First-principles data

formula & symmetry & method & TCR at 300 K [% per K] & electrical resistivity at 77 K [μΩ-cm] & resistivity of a 8 nm nanowire along the most favorable of the three axes at 300 K [μΩ-cm] & 300 K current-weighted mean free path of conduction electrons [nm] & transport relaxation time τ$_{tr}$ (Drude model, 300 K) [fs] & electronic thermal conductivity κ$_{e}$ at 300 K estimated using the Wiedemann-Franz law [W/(m·K)] \\
\hline
tetragonal Ti$_{3}$Si$_{2}$ & P4/mbm & r²SCAN & 0.41 & 2.7 & 30 & 4.5 & 13 & 23 \\
orthorhombic YCu$_{2}$ & Imma & r²SCAN & 0.35 & 6.0 & 30 & 5.1 & 8.6 & 24 \\
tetragonal Ti$_{3}$Se$_{2}$ & I4/mmm & r²SCAN & 0.38 & 4.6 & 43 & 8.7 & 16 & 20 \\
tetragonal IrAl$_{4}$Ge & I4$_{1}$/amd & r²SCAN & 0.39 & 2.1 & 43 & 11 & 12 & 43 \\
orthorhombic TaMo$_{3}$ & Immm & PBEsol + spin-orbit coupling & 0.38 & 0.53 & 13 & 19 & 20 & 150 \\
Hf2ZrN & Cmmm & PBEsol + spin-orbit coupling & 0.39 & 3.1 & 33 & 8.9 & 17 & 32 \\
shandite-type Ni3Sn2S2 & R-3m & r²SCAN & 0.36 & 6.3 & 50 & 6.6 & 12 & 20 \\
L21 SnPd$_{2}$Tb & - & r²SCAN & 0.34 & 29 & 140 & 1.9 & 2.1 & 6.3 \\
RhTe & P63/mmc & r²SCAN & 0.35 & 4.8 & 31 & 4.6 & 6.1 & 30 \\